DFT results

According to DFT (r2SCAN), TiV2O4 [Cmmm] has a bulk modulus of 133 GPa.

At the DFT (r2SCAN) level, Ti4C3N [Pm-3m] shows a bulk modulus of 274 GPa.

According to DFT (r2SCAN), Sc3TiN4 [Cmmm] has a bulk modulus of 234 GPa.

When Na3As (β) is measured, the bulk modulus is 35.4 GPa. At the DFT (r2SCAN) level, Na3As [Fm-3m] shows a bulk modulus of 28 GPa.

According to MACE-MPA-0 (machine-learned potential), PtLi7 [Fm-3m] has a bulk modulus of 27 GPa.

According to r2SCAN+rVV10, La7In3 [Immm] has a bulk modulus of 44 GPa.

According to DFT (r2SCAN), Ni2PtSi [I4/mcm] has a bulk modulus of 231 GPa.

According to PET-MAD-S 1.6 (machine-learned potential), ordered Sn0.5Ge0.5Sc2S4 [R3m] has a bulk modulus of 62 GPa.

According to DFT (r2SCAN), Ba2Sr3In4 [P-3m1] has a bulk modulus of 23 GPa.

According to DFT (r2SCAN), Ca2AlSi3 [Imm2] has a bulk modulus of 60 GPa.

Measurements on PbZr0.5Ti0.5O3 (alloy) find a bulk modulus of 76 GPa (ceramic, sample possibly porous). According to DFT (r2SCAN), ordered PbZr0.5Ti0.5O3 [R3] has a bulk modulus of 110 GPa.

At the r2SCAN+U level, TlMnF4 [C2/c] shows a bulk modulus of 38 GPa.

At the SevenNet-l3i5 (machine-learned potential) level, Rb2SeF4Br2 [I4/mmm] shows a bulk modulus of 14 GPa.

According to DFT (PBEsol), ordered Cd0.2Hg0.8S0.2Te0.8 [Imm2] has a bulk modulus of 45 GPa.

At the DFT (PBEsol) level, ScTi3Mo2Al2 [P-4m2] shows a bulk modulus of 145 GPa.

According to DFT (r2SCAN), HfTi3Rh2 [P4mm] has a bulk modulus of 168 GPa.